Within PET-MAD-S 1.6+D3(BJ) (machine-learned potential), RbHS [P2₁/m, monoclinic] is found to have a unit-cell volume of 152.7 Å³ and a number of atoms in the cell of 6. Within r²SCAN+rVV10, CsGaO2 [I-42d] is found to have a volume of the conventional unit cell of 280.0 Å³, a number of formula units Z of 4 and a volume per atom of 17.50 Å³. Within r²SCAN+U, YMn₂O₅ [Pbam, orthorhombic] is found to have a unit cell volume of 350.7 Å³ and a number of atoms in the cell of 32. MgThN₂ [R3̄m, rhombohedral] was studied in r2SCAN, where its unit cell volume (hexagonal axes) equals 361.4 Å³ and its number of formula units Z equals 6. LiBaP [P6₃/mmc, hexagonal] was studied in PBEsol, where its unit cell volume equals 148.5 Å³ and its number of formula units Z equals 2. Within vdW-DF3-opt1, LaSc2In3 [P4/mmm] is found to have a unit cell volume of 144.7 Å³ and a number of atoms in the cell of 6. K₂SnO₃ [Cmc2₁, orthorhombic] was studied in r²SCAN+rVV10, where its unit-cell volume equals 412.6 Å³ and its number of atoms in the cell equals 24. TaMoN2 [P-6m2] was studied in r2SCAN, where its unit cell volume equals 41.80 Å³, its number of formula units Z equals 1 and its volume per atom equals 10.45 Å³. In₅GaSb₆ [C222, orthorhombic] was studied in r2SCAN, where its volume of the unit cell equals 818.6 Å³, its number of formula units Z equals 2 and its volume per atom equals 34.11 Å³. Within PBE, NbReSi [P6̄2m, hexagonal] is found to have a volume of the unit cell (Z = 3) of 135.4 Å³. ZrNiPdAl [P3̄m1, trigonal] was studied in r2SCAN, where its cell volume (Z = 2) equals 126.4 Å³. Ag4Cd2InGa [Cmmm] was studied in BEEF-vdW, where its unit cell volume equals 325.9 Å³, its number of atoms in the cell equals 16 and its volume per atom equals 20.37 Å³. Within r2SCAN, Sr₃SbBr₃ [Pm3̄m, cubic] is found to have a unit cell volume (Z = 1) of 265.9 Å³ and a volume per atom of 37.99 Å³. CuSbAs₂ [P4̄m2, tetragonal] was studied in r²SCAN+rVV10, where its volume of the conventional unit cell (4 atoms) equals 95.36 Å³ and its volume per atom equals 23.84 Å³. Within PBEsol, Ti2Nb2NiCu3 [Pmm2] is found to have a cell volume of 112.6 Å³ and a number of formula units Z of 1. Within r2SCAN, Sr₄PdSe₃ [R3̄m, rhombohedral] is found to have a volume of the unit cell (hexagonal axes, Z = 3) of 735.8 Å³. Within MACE-MPA-0+D3(BJ) (machine-learned potential), Ga₂S₂Se [Imm2, orthorhombic] is found to have a unit cell volume of 226.7 Å³, a number of atoms in the cell of 10 and a volume per atom of 22.67 Å³. CsKPdI₂Cl₂ [P2/m, monoclinic] was studied in HSE06, where its cell volume equals 274.6 Å³ and its number of formula units Z equals 1. GaSnBi₂ [Fm3̄m, cubic] was studied in rMS-RPBEl, where its unit cell volume (Z = 4) equals 428.3 Å³. NaZn₆Mo₁₆TcO₅₆ [P1, triclinic] was studied in r2SCAN, where its unit cell volume (80 atoms) equals 1454 Å³. Li4BaAs2 [R-3m] was studied in SevenNet-l3i5 (machine-learned potential), where its unit cell volume (hexagonal axes) equals 436.1 Å³ and its number of formula units Z equals 3. PdNiGe [P3m1] was studied in MACE-MPA-0 (machine-learned potential), where its volume of the conventional unit cell equals 85.88 Å³ and its number of formula units Z equals 2. Co2N [Pnnm] was studied in vdW-DF-C09, where its unit cell volume equals 53.70 Å³ and its number of atoms in the cell equals 6. Within r2SCAN, SrFe₂As₂ [I4/mmm, tetragonal] is found to have a volume of the unit cell (10 atoms) of 199.9 Å³.